Calculated properties

crystal; space group; method; cell volume per atom [Å^3/atom]
SnIn₂SrBr₆; R3, rhombohedral; r2SCAN+rVV10; 36.1